First-principles data

crystal & space group & method & absorption cross section per unit volume of a small sphere in water from 400 to 700 nm [μm²/μm³] & absorption cross section per unit volume of a small sphere in water from 700 to 1350 nm [μm²/μm³] \\
\hline
tetragonal La$_2$TiRh$_3$As$_4$ & P$\bar{4}$m2 & DFT-r2SCAN & 16 & 5.8 \\